compound & symmetry & method & result \\
\hline
KEuGe2O6 & C2/c & r²SCAN & unit cell volume 1784 Å³; number of formula units Z 12 \\
Zn2SiO4 & Imma & SevenNet-l3i5+D3(BJ) (machine-learned potential) & unit cell volume (28 atoms) 279.9 Å³ \\
GeSi5 & P2/c & r2SCAN+rVV10 & unit cell volume (12 atoms) 245.1 Å³; volume per atom 20.42 Å³ \\
Ba2InPt4Sn3 & P-4m2 & r²SCAN & unit cell volume (10 atoms) 242.9 Å³ \\
BiCd2K3O6 & C2/m & r2SCAN+rVV10 & unit cell volume (Z = 2) 360.5 Å³; volume per atom 15.02 Å³ \\
GeN2Sr & Pna21 & r²SCAN & unit cell volume (16 atoms) 236.2 Å³ \\
ScSi5V5 & C2/m & r²SCAN & unit cell volume 599.3 Å³; number of atoms in the cell 44; volume per atom 13.62 Å³ \\
Ag2AuSn & P3m1 & GGA-PBEsol & unit cell volume 75.28 Å³; number of formula units Z 1 \\
CaPd3 & Pm-3m & r²SCAN & unit cell volume 68.28 Å³; number of formula units Z 1 \\
LaPt2Si & I41/amd & r²SCAN & unit cell volume (Z = 8) 639.0 Å³ \\
antiperovskite CInSc3 & Pm-3m & GGA-PBE & unit cell volume (5 atoms) 94.40 Å³; volume per atom 18.88 Å³ \\
HO8Se2TlU & P21/c & r²SCAN & unit cell volume 861.1 Å³; number of atoms in the cell 52; volume per atom 16.56 Å³ \\
AgAl2Pd & P4/mmm & r²SCAN & unit cell volume (Z = 1) 60.04 Å³ \\
CdHgSeTe & P3m1 & MACE-MPA-0 (machine-learned potential) & unit cell volume 135.5 Å³; number of atoms in the cell 4 \\
delafossite AgInO2 & R-3m & r2SCAN+rVV10 & unit cell volume (hexagonal axes) 174.8 Å³; number of formula units Z 3 \\
niocalite (Ca7FNbO17Si4) & - & r²SCAN & unit cell volume 784.8 Å³; number of atoms in the cell 60 \\